Compound & Space group & Functional & Result \\
\hline
TaNi2Al5 & I4/mmm & r2SCAN+rVV10 & unit cell volume (Z = 2) 218.5 Å³; volume per atom 13.65 Å³ \\
Pb3Si4C5Ge2 & Cm & DFT (PBEsol) & unit cell volume 467.5 Å³; number of formula units Z 2 \\
Ta2ZrSi2 & P4/mbm, No. 127 & DFT (r2SCAN) & unit cell volume (Z = 2) 165.1 Å³ \\
Sn2Bi2Te5 & P-3m1, No. 164 & HSE06+D3 & unit cell volume (9 atoms) 282.8 Å³; volume per atom 31.42 Å³ \\
Ni3Co2V4 & Fmm2, No. 42 & DFT (PBEsol) & unit cell volume (Z = 4) 406.5 Å³; volume per atom 11.29 Å³ \\
Mg3HgSe4 & Amm2, No. 38 & DFT (PBEsol) & unit cell volume 429.1 Å³; number of atoms in the cell 16 \\
Cs3AuSn2 & R3 & DFT (r2SCAN) & unit cell volume (hexagonal axes, 36 atoms) 1781 Å³; volume per atom 49.47 Å³ \\
Sc3C2 & P-3m1 & DFT (r2SCAN) & unit cell volume (Z = 1) 83.23 Å³ \\